DFT results

compound; symmetry; method; result
NaCaAs; P-62m; r2SCAN+rVV10; "cell volume 215.5 Å³; number of atoms in the cell 9"
Y8Ge3I8; R-3m; r2SCAN+rVV10; "cell volume (hexagonal axes) 1901 Å³; number of formula units Z 3"
HfSn; P213; DFT-PBEsol; cell volume (Z = 4) 174.9 Å³
perovskite YRuO3; -; DFT-r2SCAN; "cell volume (20 atoms) 228.6 Å³; volume per atom 11.43 Å³"
MgHgS2; Pmc21; DFT-HSE06; cell volume (8 atoms) 194.2 Å³
TiPdSi; P63mc; DFT-HSE06; "cell volume (6 atoms) 90.24 Å³; volume per atom 15.04 Å³"
Ta2VB4; Immm; DFT-r2SCAN; cell volume (14 atoms) 137.3 Å³
Zr2V3Pt; P63/mmc; DFT-r2SCAN; cell volume (12 atoms) 199.1 Å³
NaLiMnSe2; P3m1; DFT-r2SCAN; "cell volume 108.7 Å³; number of formula units Z 1"
Lu2IrH3; Immm; r2SCAN+rVV10; cell volume (Z = 2) 142.0 Å³
Ba2YO4; I4/mmm; DFT-r2SCAN; "cell volume 257.5 Å³; number of atoms in the cell 14"
CsAuTeSe2; C2/c; DFT-r2SCAN; cell volume (Z = 4) 707.5 Å³
LiMgCd3InO6; C2; DFT-r2SCAN; cell volume (24 atoms) 280.6 Å³
PbCdSTe; Pmm2; PET-OMAD-S (machine-learned potential); "cell volume 106.8 Å³; number of atoms in the cell 4; volume per atom 26.70 Å³"
CoNb2O6; C2/m; r2SCAN+U; cell volume (Z = 4) 414.4 Å³
HfSnO4; Cmmm; PET-OMat-S (machine-learned potential); "cell volume (12 atoms) 152.2 Å³; volume per atom 12.69 Å³"